Calculated properties

compound; space group; functional; calculated minimum direct band gap [eV]; calculated band-gap energy (incl. SOC) [eV]
InSe2; C2/m; HSE06; 1.20; 0.86